DFT results

CaLiS3Y (No. 12); r²SCAN; principal component of the electric field gradient at the lithium site: -0.137 ×10²¹ V/m²; asymmetry parameter of the electric field gradient at Li: 0.40; Li NQCC (absolute value): 0.133 MHz; maximum lithium nuclear quadrupole resonance (NQR) frequency: 0.068 MHz; principal component of the electric field gradient at the calcium site: 1.38 ×10²¹ V/m²; asymmetry parameter of the electric field gradient at Ca: 0.61
Na2CS3 (C2/c), holes; r2SCAN+SOC; Seebeck coefficient (1e+18 cm⁻³ doping, 300 K): 659 μV K⁻¹; Seebeck coefficient (1e+19 cm⁻³ doping, 300 K): 461 μV K⁻¹; Seebeck coefficient (1e+20 cm⁻³ doping, 300 K): 263 μV K⁻¹; Seebeck coefficient (1e+21 cm⁻³ doping, 300 K): 74 μV K⁻¹